Computed values

Within r²SCAN+D3(BJ), tetragonal BeCdO<sub>2</sub> [#115] is found to have a cell volume per atom of 10.6 Å³ per atom.
monoclinic Sc<sub>3</sub>Pd<sub>2</sub>Zn<sub>4</sub> [#12] was studied in DFT-r2SCAN, where its cell volume per atom equals 17.0 Å³ per atom.